Calculated properties

DFT-PBE gives ScFe6Ge6 (P6/mmm) a unit cell volume of 178.1 Å³ and a number of atoms in the cell of 13.
MACE-MPA-0 (machine-learned potential) gives TbGaAs (P-6m2) a unit cell volume (Z = 1) of 63.56 Å³ and a volume per atom of 21.19 Å³.